Task: estimate the r²SCAN result for Y$_2$Pd$_3$CuGe$_4$ (P$\bar{4}$m2, tetragonal).
Answer: Drude plasma energy ħΩ_p 5.25 eV, root-mean-square Fermi velocity 7.02 ×10⁵ m/s, ρλ 13.1 ×10⁻¹⁶ Ω m², ħω_p,min 4.76 eV, plasma frequency along the direction where it is highest 5.48 eV and ρ × λ (best axis) 11.9 ×10⁻¹⁶ Ω m²

Task: estimate the r²SCAN result for Y$_4$SnC$_2$Bi (P$\bar{6}$m2, hexagonal).
Answer: Drude plasma energy ħΩ_p 4.18 eV, root-mean-square Fermi velocity 6.04 ×10⁵ m/s, ρλ 22.3 ×10⁻¹⁶ Ω m², ħω_p,min 0.71 eV, plasma frequency along the direction where it is highest 5.09 eV and ρ × λ (best axis) 15.4 ×10⁻¹⁶ Ω m²

Q: What does r²SCAN give for La$_3$Zn$_4$Al$_4$ (Immm, orthorhombic)?
A: The Drude plasma energy ħΩ_p is 3.35 eV, the root-mean-square Fermi velocity is 4.11 ×10⁵ m/s, the ρλ is 19.5 ×10⁻¹⁶ Ω m², the ħω_p,min is 2.43 eV, the plasma frequency along the direction where it is highest is 3.93 eV and the ρ × λ (best axis) is 13.3 ×10⁻¹⁶ Ω m².

Task: estimate the r²SCAN result for CePtGa (Pnma, orthorhombic).
Answer: Drude plasma energy ħΩ_p 2.59 eV, root-mean-square Fermi velocity 2.44 ×10⁵ m/s, ρλ 22.4 ×10⁻¹⁶ Ω m², ħω_p,min 2.34 eV, plasma frequency along the direction where it is highest 2.77 eV and ρ × λ (best axis) 19.5 ×10⁻¹⁶ Ω m²